* Mn2CoB2 (Cmmm): DFT (r2SCAN) dielectric loss factor ε″ at 633 nm wavelength 19
* PdPt₅Ga₂ (Pbam, No. 55): DFT (r2SCAN) Re εr at 633 nm wavelength 11, dielectric loss factor ε″ at 633 nm wavelength 41
* YSc2Te4 (C2/m): r²SCAN+rVV10 Re εr at 633 nm wavelength 9.9, dielectric loss factor ε″ at 633 nm wavelength 3.8
* Sc₄RhInGa₂ (R-3m, No. 166): DFT (r2SCAN) Re εr at 633 nm wavelength 2.0, dielectric loss factor ε″ at 633 nm wavelength 15
* Ni₃Pt₃Al₂ (Pmmm, No. 47): DFT (r2SCAN) Re εr at 633 nm wavelength -4.7, dielectric loss factor ε″ at 633 nm wavelength 31
* Mg₂Sn₃ (Imma, No. 74): DFT (r2SCAN) Re εr at 633 nm wavelength -23, dielectric loss factor ε″ at 633 nm wavelength 6.1
* Sc₄Pd₂CuAu (R-3m, No. 166): DFT (r2SCAN) Re εr at 633 nm wavelength -4.6, dielectric loss factor ε″ at 633 nm wavelength 5.3
* CaAuCd (Pnma, No. 62): DFT (r2SCAN) Re εr at 633 nm wavelength -4.7, dielectric loss factor ε″ at 633 nm wavelength 15
* NiPt₂O₆ (P-31m, No. 162): r²SCAN+U Re εr at 633 nm wavelength 5.0, dielectric loss factor ε″ at 633 nm wavelength 3.1
* Ba₂Mg₄AuGe₃ (P-4m2, No. 115): DFT (r2SCAN) Re εr at 633 nm wavelength 3.6, dielectric loss factor ε″ at 633 nm wavelength 11
* TiIr₄Zn₂Ga (P4/mmm, No. 123): DFT (r2SCAN) Re εr at 633 nm wavelength 11, dielectric loss factor ε″ at 633 nm wavelength 17
* Mg₃Ga₅ (Cmcm, No. 63): DFT (r2SCAN) Re εr at 633 nm wavelength 4.7, dielectric loss factor ε″ at 633 nm wavelength 52
* W₅P₄ (I4/m, No. 87): DFT (r2SCAN) Re εr at 633 nm wavelength 14, dielectric loss factor ε″ at 633 nm wavelength 24
* Sc₂ZnGa₃ (P3m1, No. 156): DFT (r2SCAN) Re εr at 633 nm wavelength 1.4, dielectric loss factor ε″ at 633 nm wavelength 25
* CaPd₂Sn₂ (P4/nmm, No. 129): DFT (r2SCAN) Re εr at 633 nm wavelength -12, dielectric loss factor ε″ at 633 nm wavelength 9.4
* ScHfNi (Pnma, No. 62): DFT (r2SCAN) Re εr at 633 nm wavelength 2.7, dielectric loss factor ε″ at 633 nm wavelength 18
* Y₃ScZn₂ (P4/mmm, No. 123): DFT (r2SCAN) Re εr at 633 nm wavelength 2.8, dielectric loss factor ε″ at 633 nm wavelength 15
* AgNiTe₄ (P2/m, No. 10): r²SCAN+rVV10 Re εr at 633 nm wavelength -17, dielectric loss factor ε″ at 633 nm wavelength 20
* Ti₃NbN₄ (Pm-3m, No. 221): DFT (r2SCAN) Re εr at 633 nm wavelength -13, dielectric loss factor ε″ at 633 nm wavelength 2.7
* KAmS₂ (R-3m, No. 166): r²SCAN+rVV10 Re εr at 633 nm wavelength 6.8, dielectric loss factor ε″ at 633 nm wavelength 1.2
* MgPd3Ga2 (P4/mmm): DFT (r2SCAN) Re εr at 633 nm wavelength -7.7, dielectric loss factor ε″ at 633 nm wavelength 4.9
* L21 Co₂TiSn: DFT (r2SCAN) Re εr at 633 nm wavelength 35, dielectric loss factor ε″ at 633 nm wavelength 21
* Ca₃Ga₂Sn₂ (C2/m, No. 12): DFT (r2SCAN) Re εr at 633 nm wavelength 3.6, dielectric loss factor ε″ at 633 nm wavelength 17
* Sc₃Pt₃Zn₂ (P6₃/mcm, No. 193): DFT (r2SCAN) Re εr at 633 nm wavelength -6.8, dielectric loss factor ε″ at 633 nm wavelength 15
* NbW6Mo5 (Immm): DFT (r2SCAN) Re εr at 633 nm wavelength 0.13, dielectric loss factor ε″ at 633 nm wavelength 26
* Mg₂NiGa₆ (C2/m, No. 12): DFT (r2SCAN) Re εr at 633 nm wavelength -17, dielectric loss factor ε″ at 633 nm wavelength 31
* PtAg₂Au₄ (C2/m, No. 12): DFT (r2SCAN) Re εr at 633 nm wavelength -10, dielectric loss factor ε″ at 633 nm wavelength 14
* ordered Sc₃PTe₀.₅Se₁.₅ (C2/m, No. 12): DFT (r2SCAN) Re εr at 633 nm wavelength 2.4, dielectric loss factor ε″ at 633 nm wavelength 4.2
* TiCu₅Zn₂ (I4/mmm, No. 139): DFT (r2SCAN) Re εr at 633 nm wavelength 3.1, dielectric loss factor ε″ at 633 nm wavelength 23
* Y₂PtAu (Amm2, No. 38): DFT (r2SCAN) Re εr at 633 nm wavelength -5.8, dielectric loss factor ε″ at 633 nm wavelength 10
* Sc₂GeTe (R-3m, No. 166): DFT (r2SCAN) Re εr at 633 nm wavelength 4.8, dielectric loss factor ε″ at 633 nm wavelength 14
* CaIr₃Si₂ (Imma, No. 74): DFT (r2SCAN) dielectric loss factor ε″ at 633 nm wavelength 11